First-principles data

Formula & Space group & Theory & Result \\
\hline
VPt$_{12}$Al$_{3}$ & P4/mmm & r2SCAN & average Bader charge of V 1.44 e; average Bader charge of Pt -0.66 e; average Bader charge of Al 2.15 e \\
V$_{2}$MoTe$_{6}$ & C2/m & r2SCAN+rVV10 & average Bader charge of V 1.12 e; average Bader charge of Mo 0.66 e; average Bader charge of Te -0.48 e \\
NdRh4B4 & P4_2/nmc & r2SCAN & average Bader charge of Nd 1.70 e; average Bader charge of Rh -0.30 e; average Bader charge of B -0.13 e \\
calcite-type indium borate & - & r2SCAN & average Bader charge of In 2.07 e; average Bader charge of B 2.42 e; average Bader charge of O -1.50 e \\
KNi$_{2}$In$_{9}$ & P6/mmm & r2SCAN & average Bader charge of K 0.77 e; average Bader charge of Ni -0.57 e; average Bader charge of In 0.04 e \\
ZrV$_{8}$W$_{3}$ & P3m1 & r2SCAN & average Bader charge of Zr 1.33 e; average Bader charge of V 0.13 e; average Bader charge of W -0.79 e \\
Sr3Y2BiCu3FeO12 & Amm2 & r2SCAN+U & average Bader charge of Sr 1.60 e; average Bader charge of Y 2.24 e; average Bader charge of Bi 1.75 e; average Bader charge of Cu 1.11 e; average Bader charge of Fe 1.77 e; average Bader charge of O -1.34 e \\
LuFePoO$_{6}$ & P$\bar{3}$1c & r2SCAN+U & average Bader charge of Lu 2.31 e; average Bader charge of Fe 1.94 e; average Bader charge of Po 3.02 e; average Bader charge of O -1.21 e \\
K$_{2}$(HCO$_{3}$)F·H$_{2}$O & P2$_{1}$/m & r2SCAN & average Bader charge of K 0.89 e; average Bader charge of H 0.64 e; average Bader charge of C 2.34 e; average Bader charge of O -1.30 e; average Bader charge of F -0.84 e \\
ZnIn$_{2}$Te$_{3}$Se & P1 & r2SCAN+rVV10 & average Bader charge of Zn 0.63 e; average Bader charge of In 0.88 e; average Bader charge of Te -0.54 e; average Bader charge of Se -0.78 e \\
TlYPuCl$_{6}$ & P$\bar{3}$1c & r2SCAN+U & average Bader charge of Tl 0.80 e; average Bader charge of Y 2.16 e; average Bader charge of Pu 1.63 e; average Bader charge of Cl -0.76 e \\
La3AlO & Pm-3m & r2SCAN+rVV10 & average Bader charge of La 1.06 e; average Bader charge of Al -1.70 e; average Bader charge of O -1.47 e \\
RbTl$_{3}$Pa$_{2}$Se$_{6}$ & C2/m & r2SCAN+rVV10 & average Bader charge of Rb 0.78 e; average Bader charge of Tl 0.56 e; average Bader charge of Pa 2.07 e; average Bader charge of Se -1.10 e \\
CaGeF$_{6}$ & Fm$\bar{3}$m & r2SCAN & average Bader charge of Ca 1.74 e; average Bader charge of Ge 2.84 e; average Bader charge of F -0.76 e \\
Hf$_{2}$TiNi$_{2}$ & P4/mbm & r2SCAN & average Bader charge of Hf 1.31 e; average Bader charge of Ti 0.83 e; average Bader charge of Ni -1.73 e \\
C22H22I8N4S4 & P-1 & r2SCAN+rVV10 & average Bader charge of C 0.14 e; average Bader charge of H 0.14 e; average Bader charge of N -1.36 e; average Bader charge of S 0.17 e; average Bader charge of I -0.19 e \\
Zr$_{4}$Co$_{2}$Zn$_{5}$ & P2/m & r2SCAN & average Bader charge of Zr 1.34 e; average Bader charge of Co -1.26 e; average Bader charge of Zn -0.57 e \\
Mg$_{3}$Rh$_{4}$Ga & P4/mmm & r2SCAN & average Bader charge of Mg 1.59 e; average Bader charge of Rh -1.31 e; average Bader charge of Ga 0.46 e \\
VCrMnAl & F$\bar{4}$3m & r2SCAN & average Bader charge of V 0.58 e; average Bader charge of Cr -0.35 e; average Bader charge of Mn -0.92 e; average Bader charge of Al 0.69 e \\
Y$_{3}$IrAl$_{3}$Sn$_{2}$ & P$\bar{6}$2m & r2SCAN & average Bader charge of Y 1.59 e; average Bader charge of Ir -4.13 e; average Bader charge of Al 1.16 e; average Bader charge of Sn -2.07 e \\
BaCu$_{3}$Zn$_{2}$ & P6/mmm & r2SCAN & average Bader charge of Ba 1.15 e; average Bader charge of Cu -0.33 e; average Bader charge of Zn -0.08 e \\
Cu2Au6Al & Fmmm & r2SCAN & average Bader charge of Cu 0.36 e; average Bader charge of Au -0.46 e; average Bader charge of Al 2.03 e \\
Rh$_{2}$Bi$_{3}$ & P6$_{3}$/mmc & r2SCAN & average Bader charge of Rh -0.55 e; average Bader charge of Bi 0.37 e \\
Ca$_{5}$Cd$_{3}$ & P4/mmm & r2SCAN & average Bader charge of Ca 1.19 e; average Bader charge of Cd -1.99 e \\